DFT results

[r2SCAN+U] Ba2CuIr3O12 in P-1: density of states at the Fermi level = 0.31 per eV per atom
[r2SCAN+rVV10] film of trigonal Ti2O(01-11) on cubic ZnS(110): shortest interfacial contact distance = 2.38 Å, dipole potential step across the interface = -1.26 eV
[HSE06 hybrid DFT] Ca2VO3 in P-3m1: site magnetic moment (max.) = 2.23 μB, magnetization = 0.00 T, lowest energy among non-FM spin configurations, referenced to FM = -101 meV per magnetic atom
[r2SCAN meta-GGA] Ti6ZnC in R-3: net spin moment = 0.18 μB/atom
[r2SCAN meta-GGA] SrYNi2Si4 in Amm2: density of states at the Fermi level = 0.35 per eV per atom
[r2SCAN+rVV10] KAlTe2 in I4/mcm: compression modulus = 24 GPa
[HSE06 hybrid DFT] CaCoP2O7 in P-1: magnitude of the largest Co magnetic moment within atomic spheres = 2.67 μB
[r2SCAN meta-GGA] SrTaCu2As3 in P21/c: density = 6.50 g/cc, atomisation energy per atom = 4.30 eV per atom
[r2SCAN meta-GGA] YGeTe3 in P-31c: net spin moment = 0.00 μB/atom
[r2SCAN+rVV10] TeSe in Fddd: hole effective mass along b = 0.65 m_e, m*_h,a = 0.83 m_e, hole effective mass along the c axis = 0.97 m_e
[r2SCAN meta-GGA] Pm6ZnSi2S14 in P3: cell volume per atom = 22.0 Å^3/atom
[r2SCAN meta-GGA] chalcopyrite CuAlSe2 in I-42d: minimum Grüneisen parameter of zone-center modes above 50 cm⁻¹ = -0.97, mode Grüneisen parameter of the highest-frequency zone-center phonon = 1.17, slope of wavenumber versus pressure for the highest mode at the Brillouin zone centre = 5.95 cm⁻¹ per GPa, highest Γ-point phonon frequency without LO–TO splitting = 367 cm^-1, Raman pressure coefficient ∂ω/∂p (highest-frequency Raman line) = 5.95 cm⁻¹ per GPa, bulk modulus under hydrostatic pressure = 72 GPa
[PET-OMAD-S (machine-learned potential)] chalcopyrite ZnGeP2 in I-42d, +3% uniaxial strain along [110], other dimensions held: strain energy E_s = 8.079 meV/atom, uniaxial stress σ (positive in tension) = 4.247 GPa
[r2SCAN+rVV10] Cs3Ca2At2Cl5 in I4/mmm: Bader volume averaged over Cs sites = 38.6 Å³, Bader volume averaged over Ca sites = 13.2 Å³, Bader volume averaged over At sites = 63.0 Å³, Bader volume averaged over Cl sites = 33.7 Å³
[r2SCAN meta-GGA] InAs/GaSb(001) heterostructure with an interfacial Ga atom replaced by Cd, 2D concentration of 1.33×10¹⁴ atoms per cm²: interfacial segregation energy relative to bulk GaSb = -0.03 eV
[r2SCAN+U] CaYCr2O8 in F222: 11 component of the elastic stiffness tensor in Voigt notation = 249 GPa, 12 component of the elastic stiffness tensor in Voigt notation = 70.1 GPa, 13 component of the elastic stiffness tensor in Voigt notation = 68.9 GPa, 22 component of the elastic stiffness tensor in Voigt notation = 135 GPa, 23 component of the elastic stiffness tensor in Voigt notation = 110 GPa, 33 component of the elastic stiffness tensor in Voigt notation = 135 GPa
[r2SCAN meta-GGA] MnPd4Sb in C2/m: ρλ product along the least favorable axis = 15.7 ×10⁻¹⁶ Ω m², spin polarization of the current = 18 %
[r2SCAN meta-GGA] LaSI in Pbca: density = 5.08 g/cc, decomposition energy ΔE_d (compound minus competing phases) = 20 meV/atom, atomisation energy per atom = 4.92 eV per atom; vs experiment: density 5.18 g/cm³ (orthorhombic, X-ray density)
[r2SCAN meta-GGA] NiRuZnAl in F-43m: L* = 77, a* (CIELAB colour) = 0.00, b* = 2, CIELAB chroma C* = 2
[r2SCAN meta-GGA] Ca2RhIrO6 in C2/m: 44 component of the elastic stiffness tensor in Voigt notation = 63.0 GPa, 55 component of the elastic stiffness tensor in Voigt notation = 69.2 GPa, 66 component of the elastic stiffness tensor in Voigt notation = 95.5 GPa, 15 component of the elastic stiffness tensor in Voigt notation = 2.3 GPa, 25 component of the elastic stiffness tensor in Voigt notation = 4.1 GPa, 35 component of the elastic stiffness tensor in Voigt notation = 0.0 GPa
[r2SCAN+U] Cu3MgFe2O8 in C2/m: cell volume per atom = 10.2 Å^3/atom
[r2SCAN meta-GGA] SrAuAs in P63/mmc: shear elastic modulus = 35.9 GPa, Young's modulus (Y) = 90.7 GPa, transverse contraction ratio = 0.26, density = 8.03 g/cc, bulk modulus of elasticity = 59.2 GPa, elastic anisotropy index Aᵁ = 0.46
[r2SCAN meta-GGA] Ba3In2TeO9 in P-3m1: B/G = 1.78, longitudinal speed of sound = 5.77 km/s, shear wave velocity = 3.27 km/s, average sound velocity = 3.64 km/s, θ_Debye = 444 K, glass limit of κ_lat = 1.2 W m⁻¹ K⁻¹
[HSE06 + spin-orbit coupling] Sr8CaP6 in R-3, p-type transport: highest power factor normalised by the relaxation time at 300 K = 5.1 ×10¹⁰ W/(m K² s), highest power factor normalised by the relaxation time at 600 K = 12 ×10¹⁰ W/(m K² s), highest power factor normalised by the relaxation time at 900 K = 20 ×10¹⁰ W/(m K² s)
[r2SCAN+U] SrLaMnO4 in I4mm (remark: metallic, and in good metals electrons carry most of the heat): B/G = 2.11, longitudinal speed of sound = 6.30 km/s, shear wave velocity = 3.40 km/s, average sound velocity = 3.79 km/s, θ_Debye = 474 K, glass limit of κ_lat = 1.3 W m⁻¹ K⁻¹
[r2SCAN meta-GGA] Cd5SeTe4 in I-4, +2.25% shear strain between [110] and [001]: average nearest-neighbour interatomic distance = 2.752 Å, minimum first-shell distance around Cd = 2.674 Å, distance from cadmium to the furthest atom in its first coordination sphere = 2.850 Å
[r2SCAN+rVV10] MgCdSe2 in R3m: average on-site force constant of Mg = 95 N/m, average on-site force constant of Cd = 93 N/m, average on-site force constant of Se = 116 N/m
[r2SCAN + spin-orbit coupling] Ba2MgP2 in Cmc21, electrons in the conduction band: thermoelectric power at 300 K and a carrier density of 1e+18 cm⁻³ = -416 μV/K, thermoelectric power at 300 K and a carrier density of 1e+19 cm⁻³ = -225 μV/K, thermoelectric power at 300 K and a carrier density of 1e+20 cm⁻³ = -76 μV/K, thermoelectric power at 300 K and a carrier density of 1e+21 cm⁻³ = -37 μV/K
[r2SCAN meta-GGA] Ca2ZrF8 in I-42m: shear elastic modulus = 30.7 GPa, Young's modulus (Y) = 82.8 GPa, transverse contraction ratio = 0.35, density = 3.54 g/cc, bulk modulus of elasticity = 90.4 GPa, elastic anisotropy index Aᵁ = 0.83
[r2SCAN+rVV10] ScSbSe3 in R3m, at 300 K: ω at 50% κ_ph accumulation (100 nm grains) = 51 cm^-1, ω at 90% κ_ph accumulation (100 nm grains) = 110 cm^-1
[r2SCAN+rVV10 with HSE06 band edges] L12 NbRh3(110)/orthorhombic ZnSiN2(010) (remark: this method failed a lab check: a barrier's change between two metals on one substrate): Φ_Bn = 2.60 eV, Φ_Bp = 2.28 eV
[MACE-MPA-0 (machine-learned potential)] BaCaAg2Sn2 in Imm2, (100) biaxial strain, ε_∥ = -2.25%, ε_⊥ = 0 (remark: without LO-TO splitting): highest Γ-point phonon frequency = 140 cm^-1